{"compound": "Bi2AgF8", "space_group": "#12", "method": "PBEsol", "unit cell volume [Å³]": 299.9, "number of atoms in the cell": 22, "volume per atom [Å³]": 13.63}
{"compound": "Al4AgCu3O8", "space_group": "#166", "method": "r2SCAN+D4", "unit cell volume (hexagonal axes) [Å³]": 483.9, "number of atoms in the cell": 48}
{"compound": "BiAgMg", "space_group": "#129", "method": "r2SCAN+D3(BJ)", "unit cell volume [Å³]": 137.9, "number of formula units Z": 2, "volume per atom [Å³]": 22.98}
{"compound": "MoNbS2Se2", "space_group": "#156", "method": "LDA", "unit cell volume (6 atoms) [Å³]": 112.0}